r²SCAN predicts that tetragonal SrIr$_{2}$As$_{2}$ (I4/mmm, no. 139) has an average net Bader charge per Sr atom of 1.43 e, an average net Bader charge per Ir atom of -0.49 e and an average net Bader charge per As atom of -0.22 e.

r²SCAN gives monoclinic Ba$_{3}$Be$_{2}$O$_{5}$ (P2$_{1}$/c, no. 14) an average net Bader charge per Ba atom of 1.55 e, an average net Bader charge per Be atom of 1.73 e and an average net Bader charge per O atom of -1.62 e.

r²SCAN predicts that Mg3Au4 (R-3) has an average net Bader charge per Mg atom of 1.63 e and an average net Bader charge per Au atom of -1.22 e.

r²SCAN predicts that hexagonal Y$_{8}$IrIn$_{3}$ (P6$_{3}$mc, no. 186) has an average net Bader charge per Y atom of 1.37 e, an average net Bader charge per Ir atom of -3.63 e and an average net Bader charge per In atom of -2.45 e.

r2SCAN+rVV10 predicts that Ba5La3Se8 (R-3m) has an average net Bader charge per Ba atom of 1.32 e, an average net Bader charge per La atom of 1.70 e and an average net Bader charge per Se atom of -1.46 e.

r²SCAN gives orthorhombic Sc$_{3}$Au$_{9}$Zn$_{2}$ (Immm, no. 71) an average net Bader charge per Sc atom of 1.71 e, an average net Bader charge per Au atom of -0.71 e and an average net Bader charge per Zn atom of 0.61 e.

r²SCAN gives tetragonal Ba$_{2}$Mg$_{4}$ZnIn$_{3}$ (P$\bar{4}$m2, no. 115) an average net Bader charge per Ba atom of 1.21 e, an average net Bader charge per Mg atom of 1.25 e, an average net Bader charge per Zn atom of -1.15 e and an average net Bader charge per In atom of -2.09 e.

r2SCAN+rVV10 predicts that C3H14N2O11S2U (P2/c) has an average net Bader charge per N atom of -1.14 e, an average net Bader charge per H atom of 0.34 e, an average net Bader charge per U atom of 3.13 e, an average net Bader charge per C atom of 0.21 e, an average net Bader charge per O atom of -1.31 e and an average net Bader charge per S atom of 4.08 e.